Computed values

PBEsol+DMFT run on hexagonal La2PdNiSb2 in P-6m2 finished: γ = 6.600 mJ/(mol K²)
PBEsol+DMFT run on orthorhombic Lu2RuP in Amm2, on the lattice of La2RuP finished: γ = 5.588 mJ/(mol K²)
PBEsol+DMFT run on BaIr2Ni in R-3m finished: γ = 0.892 mJ/(mol K²)
PBEsol+DMFT run on cubic MoIr7 in Fm-3m finished: γ = 13.824 mJ/(mol K²)
PBEsol+DMFT run on tetragonal ordered NiS0.5Se0.5 in P-4m2 finished: γ = 7.422 mJ/(mol K²)
PBEsol+DMFT run on tetragonal BaNiPF in P4/nmm, +1.6% biaxial strain in the (001) plane finished: γ = 3.508 mJ/(mol K²)
PBEsol+DMFT run on hexagonal BaNi in P63/mmc (remark: doubtful: the k-mesh, or the interpolation on it, may be too coarse) finished: γ = 3.622 mJ/(mol K²)
PBEsol+DMFT run on hexagonal TiMo2SiC2 in P63/mmc finished: γ = 9.012 mJ/(mol K²)
PBEsol+DMFT run on orthorhombic Cr3GaC (110) surface in Cmcm, 5.4 Å film finished: γ = 29.060 mJ/(mol K²)
PBEsol+DMFT run on orthorhombic Al3Ni2 in Immm, -1% biaxial strain in the (100) plane finished: γ = 5.225 mJ/(mol K²)
PBEsol+DMFT run on orthorhombic CoPt2Cu3 in Pmmm, +1.5% biaxial strain in the (001) plane finished: γ = 52.998 mJ/(mol K²)
PBEsol+DMFT run on hexagonal MgV2B6 in P6/mmm finished: γ = 7.560 mJ/(mol K²)